According to r2SCAN+rVV10 with HSE06 band edges, a Se vacancy in Nb₂Se₉ (P1̄) (Wyckoff site 2i, x = 0.23, y = 0.43, z = 0.09) (remark: further charges may be stable; From another starting structure this defect rearranged the whole cell, so a lower form exists, its energies are upper limits, and its levels may be wrong) has a number of unpaired electrons per defect of charge +2 of 0.00, a number of unpaired electrons per defect of charge +1 of 1, a number of unpaired electrons per defect of charge 0 of 0.00 and a number of unpaired electrons per defect of charge -2 of 0.00.
According to r2SCAN + SOC, ordered Ba₀.₅Sr₀.₅BiO₃ (P2₁) (remark: The undoped crystal's own electrons and holes change the coefficient by 10 μV/K or more up to 10¹⁸ per cm³ at 600 K and up to 10¹⁹ at 900 K, and the second set's often at heavier doping and lower temperature too. Those values, of which some even have their sign reversed, hang on the gap, and on giving electrons and holes the same relaxation time. r2SCAN usually makes a gap too narrow. HSE06 gives these bands a gap of 1.00 eV) has an intrinsic conductivity per unit relaxation time (σ/τ) at T = 600 K of 0.029 ×10¹⁸ per Ω m s and an intrinsic conductivity per unit relaxation time (σ/τ) at T = 900 K of 0.35 ×10¹⁸ per Ω m s.
According to r2SCAN, Al₂Cu₄Pd (I4/mmm) has a ħω_p of 7.42 eV, a square root of the mean-square Fermi velocity of 9.74 ×10⁵ m/s, a ρ0λ product of 8.85 ×10⁻¹⁶ Ω m², an ωp,min of 7.07 eV, a largest principal plasma frequency of 7.58 eV and a ρλ product along the best axis of 8.31 ×10⁻¹⁶ Ω m².
At the PBEsol level, zinc-blende magnesium telluride (uniaxial [001] strain of +2%) shows a lowest Γ-point phonon frequency excluding acoustic modes (imaginary reported as negative) of 235.6 cm^-1, a relative permittivity εr (electronic contribution, averaged over directions) of 5.588, a polarization-averaged long-wavelength refractive index of 2.364 and a signed birefringence (nε − nω) of 0.009.